Simulation summary

MnIrPt intermetallic [P4mm] | DFT (r2SCAN) | conventional cell volume: 86.70 Å³ | number of formula units Z: 2
chalcopyrite copper indium telluride | DFT (PBE) | conventional cell volume (Z = 4): 500.4 Å³
TiMoGeC3 [P3m1] | HISS | conventional cell volume (Z = 2): 147.9 Å³
Ag2SnSi3As6 [P1] | DFT (PBEsol) | conventional cell volume: 278.8 Å³ | number of formula units Z: 1